BiRhSe [P2_13, #198] by r2SCAN+rVV10 => net magnetic moment 0.00 μB per formula unit
Ba3Cr2O7 [Cmce, #64] by PBE+U => net moment per formula unit 0.00 μB
Zr6ZnSb2 [P-62m] by r2SCAN => total magnetic moment 0.00 μB per formula unit
Sr2CuN2O8 [C2/m, #12] by PBEsol0 (remark: another spin order may be lower) => total magnetic moment per formula unit 1.00 μB
NbS2ICl [C2/m, #12] by r2SCAN+rVV10 => net moment per formula unit 0.00 μB
FeNi9Cu2 [P4/mmm, #123] by SOGGA => total spin moment 7.69 μB/formula unit
Pd4Ni [I4/mmm] by MS0 => net moment 2.38 μB per formula unit
GeCrTe3 [R-3, #148] by LDA => magnetic moment 2.99 μB/formula unit
TaReS2Se2 [P-6m2, #187] by PBE+D3(BJ) => net magnetic moment 0.33 μB/formula unit
FeOCl·4H2O [P4/m, #83] by r2SCAN+rVV10 => magnetic moment per formula unit 0.00 μB
Fe4CoNi [P2/m, #10] by HSE06 (remark: another spin order may be lower) => net moment 15.59 μB/formula unit
Sr3SnSe2S2 [Fmm2] by HSE06 => net magnetic moment 0.00 μB/formula unit
Sr3Ir7Zn2 [R-3m, #166] by r2SCAN => net magnetic moment 0.94 μB per formula unit
CaZnOSe [P6_3mc, #186] by r2SCAN => total magnetic moment 0.00 μB/formula unit
Rb3CdAsBr2 [R3m, #160] by r2SCAN => magnetic moment 0.00 μB per formula unit
PtICl [C2/c, #15] by r2SCAN+D4 => net magnetic moment per formula unit 0.00 μB
zinc silicon diphosphide [P-4m2, #115] by r2SCAN => total spin moment 0.00 μB/formula unit
Eu5Al9 [R-3m, #166] by r2SCAN (remark: the magnetic order is undecided) => net magnetic moment 0.00 μB per formula unit
Pm16TeSe7O48 [P-1] by r2SCAN (remark: 4f moments left out) => net moment 0.00 μB per formula unit
Ni6AlSe2 [I-4m2] by PBE => net moment 0.00 μB/formula unit
NiPt [R-3m, #166] by PBE => net moment per formula unit 1.03 μB
V4Cr3Ru [Pmmm, #47] by r2SCAN => net magnetic moment 1.24 μB/formula unit
LiMn2Rh3 [P4/mmm, #123] by LDA (remark: another spin order may be lower) => total spin moment per formula unit 6.95 μB
Mn2Fe4PdNi5 [Pmm2, #25] by PBEsol (remark: another spin order may be lower) => total magnetic moment per formula unit 18.03 μB
BaAl2Si2 [I4/mmm] by r2SCAN => net magnetic moment 0.00 μB per formula unit
MnSi4 [I4/mmm] by PBEsol => magnetic moment 0.36 μB per formula unit
LuBeAlC2 [P3m1, #156] by r2SCAN+rVV10 => magnetic moment per formula unit 0.00 μB
BaAgZn [P63/mmc] by r2SCAN => net magnetic moment 0.00 μB per formula unit
β-bismuth iron oxide by HSE06 => total magnetic moment 0.00 μB/formula unit
CaTiVCoCu [Cmcm, #63] by r2SCAN (remark: the magnetic order is undecided) => total spin moment 1.68 μB/formula unit
NiCo3Al2 [P4/mmm] by PBEsol (remark: another spin order may be lower) => net moment 2.27 μB per formula unit
LaNiO2(O2) [P-1, #2] by r2SCAN => magnetic moment 0.00 μB/formula unit